- ZrPtSe4 (space group C2/m, #12): HSE06+D3 volume of the unit cell 584.2 Å³, number of formula units Z 4
- Ti2MnCdC (space group P4/mmm, #123): DFT-r2SCAN (remark: doubtful: a missing or small moment may come from starting with too little spin, or none) unit cell volume 68.50 Å³, number of formula units Z 1, volume per atom 13.70 Å³
- monoclinic CDP (space group P21/m, #11): vdW-DF3-opt2 cell volume (Z = 2) 226.6 Å³
- La2AgN (space group Cmcm, #63): DFT-r2SCAN unit cell volume 364.5 Å³, number of formula units Z 4
- Li2Tm3Ge3 (space group Cmcm, #63): DFT-r2SCAN unit-cell volume (Z = 4) 640.6 Å³
- Gd4O5 (space group Iba2, #45): DFT-r2SCAN unit cell volume (Z = 8) 1284 Å³, volume per atom 17.83 Å³
- potassium iodide (space group Pm-3m, #221): DFT (LDA) conventional cell volume (Z = 1) 69.64 Å³
- Mg5Ga3 (space group I4/mcm, #140): DFT-r2SCAN volume of the conventional unit cell (32 atoms) 642.6 Å³
- Cd3In2 (space group P-3m1): DFT-PBE cell volume V 134.2 Å³, number of formula units Z 1
- RbNaSn2Cl6 (space group R3, #146): DFT-r2SCAN unit cell volume (hexagonal axes) 978.0 Å³, number of formula units Z 3
- L10 TiGa: r2SCAN+rVV10 volume of the conventional unit cell (2 atoms) 30.58 Å³
- NbWCr2 (space group Fm-3m, #225): DFT (LDA) unit cell volume 216.8 Å³, number of formula units Z 4